Computed values

We ran MACE-MPA-0+D3(BJ) (machine-learned potential) on a nanosheet of lead monoxide (PbO) (#31) (2L) (remark: doubtful) and found that its cleavage energy Ecl is 0.53 J m⁻².
We ran PBE+D3(BJ) on a nanosheet of ferrous sulfide (FeS) (#129) (2L) (remark: doubtful) and found that its cleavage energy Ecl is 0.53 J m⁻².
When a nanosheet of gallium(II) selenide (GaSe) (#12) (2L) is calculated with PET-MAD-S 1.6+D3(BJ) (machine-learned potential), the cleavage energy Ecl is 0.25 J m⁻².
When a sheet of graphite (C) (P63/mmc) (2 layers) is calculated with rev-vdW-DF2 (remark: doubtful: differences from other cells or methods may come from unequal k-meshes, smearings or other settings), the cleavage energy Ecl is 0.39 J m⁻².
We ran PBE+D3(BJ) on a nanosheet of Janus PtSSe (#156) (3L) and found that its cleavage energy Ecl is 0.74 J m⁻².
When a nanosheet of BiSbTe₃ (#10) (2L) is calculated with PET-MAD-S 1.6+D3(BJ) (machine-learned potential), the cleavage energy Ecl is 0.35 J m⁻².
When a sheet of SbBr3 (C2/m) (2 layers) is calculated with vdW-DF, the cleavage energy Ecl is 0.19 J m⁻².
We ran PET-OMat-S+D3(BJ) (machine-learned potential) on a nanosheet of Cd₂AsBr (#160) (2L) and found that its cleavage energy Ecl is 0.29 J m⁻².
When a nanosheet of BiSbSeTe₂ (#160) (1-layer-thick film) is calculated with PET-OMat-S+D3(BJ) (machine-learned potential), the cleavage energy Ecl is 0.39 J m⁻².
We ran PBE+D3(BJ) on a nanosheet of Nb₂SeS₃Br₄ (#8) (2L) and found that its cleavage energy Ecl is 0.29 J m⁻².
We ran MACE-MPA-0+D3(BJ) (machine-learned potential) on a nanosheet of PAsO₄ (#62) (2L) and found that its cleavage energy Ecl is 0.83 J m⁻².
We ran rev-vdW-DF2 on a nanosheet of manganese phosphorus trisulfide (MnPS₃) (#12) (1-layer-thick film) (remark: not the ground state) and found that its cleavage energy Ecl is 0.29 J m⁻².